Simulation summary

We ran DFT-HSE06 on GaSe (space group Pnnm) and found that its unit-cell volume is 212.7 Å³ and its number of formula units Z is 4. We ran r²SCAN+SOC on GeHg₂P₄Sn (space group I-4, no. 82) and found that its unit-cell volume (16 atoms) is 379.4 Å³ and its volume per atom is 23.72 Å³. When Ga₅InTe₆ (space group Cm, no. 8) is calculated with PBE+D3(BJ), the unit-cell volume (Z = 2) is 737.4 Å³. When F₆HgMg₂ (space group P-31m, no. 162) is calculated with DFT-r2SCAN, the unit-cell volume is 114.2 Å³ and the number of formula units Z is 1. When CaN₄SrTi₂ (space group P4mm, no. 99) is calculated with DFT-r2SCAN, the unit-cell volume is 112.3 Å³, the number of atoms in the cell is 8 and the volume per atom is 14.04 Å³. We ran r²SCAN+SOC on P₂ScZr (space group I4₁/amd, no. 141) and found that its unit-cell volume is 297.0 Å³ and its number of formula units Z is 4. We ran DFT-r2SCAN on rock-salt yttrium(III) nitride and found that its unit-cell volume (8 atoms) is 117.3 Å³. When AgO₆SbV₂ (space group R3, no. 146) is calculated with DFT-PBE, the unit-cell volume (hexagonal axes) is 396.8 Å³ and the number of atoms in the cell is 30.